DFT results

Zr₄N₂O₅ [I4cm] was studied in HISS, where its volume of the unit cell (88 atoms) equals 1034 Å³.
Within r2SCAN, BaSnAs₂ [I4̄2d] is found to have a volume of the unit cell of 509.4 Å³, a number of formula units Z of 4 and a volume per atom of 31.84 Å³.
Within HSE06, zirconium ditelluride (ZrTe₂) [P2₁/m] is found to have a volume of the unit cell of 174.6 Å³, a number of atoms in the cell of 6 and a volume per atom of 29.09 Å³.
Ga₅AlP₆ [Cm] was studied in GFN1-xTB (tight binding), where its volume of the unit cell equals 535.5 Å³ and its number of formula units Z equals 2.
Within PBEsol, MgCdSSe [R3m] is found to have a volume of the unit cell (hexagonal axes, 24 atoms) of 607.6 Å³ and a volume per atom of 25.32 Å³.
InSe [R3m] was studied in LDA, where its volume of the unit cell (hexagonal axes, 12 atoms) equals 332.1 Å³.
Zn₂Cd₃SSe₄ [Imm2] was studied in PET-OMAD-S+D3(BJ) (machine-learned potential), where its volume of the unit cell equals 484.9 Å³ and its number of atoms in the cell equals 20.
Within r2SCAN+rVV10+SOC, Al₄TeSeS₂ [R3m] is found to have a volume of the unit cell (hexagonal axes, 24 atoms) of 596.7 Å³ and a volume per atom of 24.86 Å³.